## Cr2SnF7 [#3]
r2SCAN meta-GGA results
unit cell volume (Z = 2): 269.6 Å³
volume per atom: 13.48 Å³

## GdTiO3 [#194]
DFT (PBEsol) results
unit cell volume (10 atoms): 128.5 Å³

## tungsten trisulphide (WS3) [#221]
PET-MAD-S 1.6 (machine-learned potential) results
unit cell volume: 101.3 Å³
number of atoms in the cell: 4

## NbWS4 [Pmma]
r2SCAN+D3(BJ) results
unit cell volume (Z = 2): 224.2 Å³

## LuTaO4 [P-4m2]
PET-OMat-S (machine-learned potential) results
unit cell volume (Z = 1): 67.50 Å³

## Cr6BPb5C [#38]
DFT (PBE) results
unit cell volume (26 atoms): 462.8 Å³

## HClO [P41]
r2SCAN+D4 results
unit cell volume: 235.8 Å³
number of atoms in the cell: 12

## Mn3FeCo12 [#123]
PET-OMat-S (machine-learned potential) results
unit cell volume (Z = 1): 163.6 Å³
volume per atom: 10.23 Å³

## NaLi4ReO6 [C2/m]
r2SCAN meta-GGA results
unit cell volume: 223.2 Å³
number of atoms in the cell: 24

## MoSi2-type Hf2Cu [#139]
SCAN results
unit cell volume: 108.0 Å³
number of formula units Z: 2

## caesium niobate (CsNbO3) [#38]
DFT (PBE) results
unit cell volume: 193.4 Å³
number of formula units Z: 2

## Sc2RuCo [P4/mmm]
PET-OMAD-S (machine-learned potential) results
unit cell volume (4 atoms): 60.88 Å³

## Pd8Ge [#139]
r2SCAN meta-GGA results
unit cell volume: 266.6 Å³
number of formula units Z: 2
volume per atom: 14.81 Å³

## HfPtSe4 [#10]
PBE+D3(BJ) results
unit cell volume (6 atoms): 134.4 Å³

## V5Mo [#10]
r2SCAN meta-GGA results
unit cell volume (Z = 1): 81.75 Å³

## Nb2TeSe3 [P3m1]
DFT-LDA results
unit cell volume: 126.8 Å³
number of formula units Z: 1

## Sc3InGa2N6 [#12]
MACE-MPA-0+D3(BJ) (machine-learned potential) results
unit cell volume (Z = 2): 264.0 Å³

## Ta4AlTe4Se4 [#216]
MACE-MPA-0 (machine-learned potential) results
unit cell volume: 1339 Å³
number of formula units Z: 4

## Sc3HfZr2Ru6 [#71]
vdW-DF2 results
unit cell volume: 430.8 Å³
number of atoms in the cell: 24
volume per atom: 17.95 Å³

## MnPd4Cu3 [#123]
r2SCAN meta-GGA results
unit cell volume: 109.0 Å³
number of formula units Z: 1

## RbZnSb [#187]
DFT (PBEsol) results
unit cell volume (3 atoms): 97.57 Å³

## SnSi3Ge4 [#156]
DFT (PBEsol) results
unit cell volume: 183.9 Å³
number of formula units Z: 1

## Cu3Ga2P4 [#111]
r2SCAN+rVV10 results
unit cell volume: 154.9 Å³
number of atoms in the cell: 9

## NiPtO4 [P4122]
r2SCAN+U results
unit cell volume: 284.2 Å³
number of formula units Z: 4

## TiTaCr2C4 [#166]
PET-OMat-S (machine-learned potential) results
unit cell volume (hexagonal axes, Z = 3): 233.8 Å³

## GeSi2 [C2/m]
MACE-MPA-0 (machine-learned potential) results
unit cell volume (Z = 4): 255.5 Å³
volume per atom: 21.29 Å³

## Fe2GaSb [#187]
r2SCAN meta-GGA results
unit cell volume (4 atoms): 69.16 Å³
volume per atom: 17.29 Å³

## GdPrReB2 [Pnma]
PBE+U results
unit cell volume (Z = 4): 395.6 Å³

## AgPdAuSn4 [#10]
PET-MAD-S 1.6 (machine-learned potential) results
unit cell volume: 321.4 Å³
number of atoms in the cell: 14

## Sb3AsO6 [#4]
HSE06 hybrid DFT results
unit cell volume: 412.2 Å³
number of atoms in the cell: 20
volume per atom: 20.61 Å³

## Y2AsPSe8 [C2]
r2SCAN+D3(BJ) results
unit cell volume (24 atoms): 634.0 Å³

## CuAu-ordered copper indium sulfide
DFT-LDA results
unit cell volume: 80.40 Å³
number of atoms in the cell: 4
volume per atom: 20.10 Å³